Calculated properties

[HISS] SrInSn4 (space group C2/m): unit cell volume (Z = 2) = 351.3 Å³
[r2SCAN+D3(BJ)] LiScCl4 (space group P2/m): unit cell volume (6 atoms) = 134.9 Å³
[DFT (PBEsol)] Cu2CdSnTe4 (space group Ama2): unit cell volume = 942.2 Å³, number of atoms in the cell = 32
[rev-vdW-DF2] GaBNP (space group P3m1): unit cell volume (Z = 1) = 53.32 Å³
[DFT (PBE)] FeSn2 (space group I4/mcm): unit cell volume (Z = 4) = 229.8 Å³, volume per atom = 19.15 Å³
[r2SCAN meta-GGA] SrHg2In2 (space group I4/mmm): unit cell volume = 271.6 Å³, number of formula units Z = 2, volume per atom = 27.16 Å³
[r2SCAN meta-GGA] Mg3Zn2S3Se2 (space group R3m): unit cell volume (hexagonal axes) = 682.6 Å³, number of formula units Z = 3, volume per atom = 22.75 Å³
[r2SCAN meta-GGA] BaSrSn2Se4 (space group P2/m): unit cell volume = 247.1 Å³, number of formula units Z = 1, volume per atom = 30.89 Å³
[PET-OMAD-S (machine-learned potential)] LaMg4Si3 (space group P4/mmm): unit cell volume (Z = 1) = 167.8 Å³
[r2SCAN meta-GGA] MgNiCu (space group Cmcm): unit cell volume = 166.9 Å³, number of atoms in the cell = 12
[DFT (PBE)] BaSn(PO4)2 (space group C2/m): unit cell volume = 354.5 Å³, number of atoms in the cell = 24
[HSE06 hybrid DFT] Ag2CdSnS2Se2 (space group Fmm2): unit cell volume (Z = 4) = 847.0 Å³, volume per atom = 26.47 Å³
[r2SCAN+D3(BJ)] Sn3Si2GeN8 (space group Cm): unit cell volume = 304.7 Å³, number of formula units Z = 2
[r2SCAN meta-GGA] Pd4Si (space group Cmmm): unit cell volume (10 atoms) = 152.2 Å³
[r2SCAN meta-GGA] Pb2HgSSe2 (space group I4mm): unit cell volume (12 atoms) = 321.7 Å³
[r2SCAN meta-GGA] rhombohedral PZT (PZT 75/25) (space group R3c): unit cell volume (hexagonal axes, 120 atoms) = 1703 Å³, volume per atom = 14.19 Å³
[HSE06 hybrid DFT] GaAlInBP4 (space group Pm): unit cell volume = 153.9 Å³, number of atoms in the cell = 8
[r2SCAN+rVV10] NaCdP (space group P6_3/mmc): unit cell volume (6 atoms) = 131.4 Å³, volume per atom = 21.90 Å³
[vdW-DF2] rhombohedral silver tantalate (space group R3c): unit cell volume (hexagonal axes) = 396.6 Å³, number of formula units Z = 6
[PET-OMAD-S (machine-learned potential)] ScAlN2 (space group Pmmn): unit cell volume = 78.29 Å³, number of atoms in the cell = 8
[HSE06 hybrid DFT] HgIn4As4Te (space group R3m): unit cell volume (hexagonal axes, 30 atoms) = 892.1 Å³, volume per atom = 29.74 Å³
[PBE+D3(BJ)] sylvite (potassium chloride): unit cell volume (Z = 4) = 243.4 Å³
[r2SCAN meta-GGA] Hf3Si5 (space group Fdd2): unit cell volume = 1043 Å³, number of formula units Z = 8
[CAM-B3LYP] CsMg4SbBi2 (space group P4/mmm): unit cell volume (Z = 1) = 267.9 Å³
[HISS] Rb2MoCl4Br2 (space group I4/mmm): unit cell volume (18 atoms) = 557.5 Å³
[HSE06 hybrid DFT] Fe2Pt3Pd7 (space group C2/m): unit cell volume = 352.2 Å³, number of formula units Z = 2, volume per atom = 14.68 Å³
[PET-OMAD-S (machine-learned potential)] Ag3Pd (space group Pm-3m): unit cell volume = 64.12 Å³, number of formula units Z = 1, volume per atom = 16.03 Å³
[DFT-LDA] SnSiO4 (space group C2): unit cell volume = 396.0 Å³, number of formula units Z = 4
[SevenNet-0 (machine-learned potential)] NiCu5Pd3 (space group Imm2): unit cell volume (18 atoms) = 233.7 Å³, volume per atom = 12.98 Å³
[DFT (PBEsol)] Li2HOI (space group Pnma): unit cell volume = 374.4 Å³, number of atoms in the cell = 20
[HISS+SOC] Ca2AuCu (space group P4/mmm): unit cell volume = 95.85 Å³, number of formula units Z = 1, volume per atom = 23.96 Å³
[r2SCAN meta-GGA] CaYSc4O8 (space group Pmn2_1): unit cell volume (Z = 2) = 328.2 Å³, volume per atom = 11.72 Å³